First-principles data

double perovskite Ca2ScOsO6 was studied in r2SCAN meta-GGA, where its vibrational entropy at 50 K equals 8 J/(mol K), its vibrational entropy at 100 K equals 40 J/(mol K), its vibrational entropy at 200 K equals 121 J/(mol K), its vibrational entropy at 298 K equals 191 J/(mol K), its vibrational entropy at 600 K equals 343 J/(mol K) and its vibrational entropy at 1000 K equals 465 J/(mol K).

Within r2SCAN meta-GGA, Sr2VN3 (C2/c) is found to have a vibrational entropy at 50 K of 11.4 J/(mol K), a vibrational entropy at 100 K of 40.8 J/(mol K), a vibrational entropy at 200 K of 95.4 J/(mol K), a vibrational entropy at 298 K of 138.6 J/(mol K), a vibrational entropy at 600 K of 229.2 J/(mol K) and a vibrational entropy at 1000 K of 301.8 J/(mol K).

MoPtNi2 (I-4m2) was studied in PBEsol+DMFT, where its electronic heat capacity coefficient equals 11.180 mJ/(mol K²).

ScCo6Ge6 (Imm2) was studied in r2SCAN meta-GGA, where its hull distance equals 33 meV atom⁻¹, its crystal binding energy relative to isolated atoms equals 4.49 eV atom⁻¹, its Fermi-level density of states equals 0.31 per eV per atom, its γ_bare equals 9.5 mJ/(mol K²) and its ρ equals 8.28 g/cc.

Within r2SCAN+rVV10, Ba2SeF2 (I4/mmm) is found to have a vibrational entropy at 50 K of 24.5 J/(mol K), a vibrational entropy at 100 K of 69.0 J/(mol K), a vibrational entropy at 200 K of 137.0 J/(mol K), a vibrational entropy at 298 K of 182.5 J/(mol K), a vibrational entropy at 600 K of 267.0 J/(mol K) and a vibrational entropy at 1000 K of 330.5 J/(mol K).

TiNbC (P-3m1) (P-3m1 order with 25% unlike pairs) was studied in PBEsol+DMFT, where its electronic heat capacity coefficient equals 9.486 mJ/(mol K²).

Within r2SCAN meta-GGA, ScSn2NbO6 (Amm2) is found to have a softest optical mode frequency at q = 0 (negative if unstable) of 67.86 cm-1, a mean coefficient of linear thermal expansion at T = 300 K of 5.599 ppm/°C, a macroscopic Grüneisen parameter at 300 K of 0.651, an isobaric heat capacity Cp at T = 300 K of 202.0 J/(mol K) and a standard entropy at 298.15 K of 233.1 J/(mol K).

Pd5Cu2Sb (I4/mmm) was studied in PBEsol+DMFT, where its electronic heat capacity coefficient equals 8.688 mJ/(mol K²).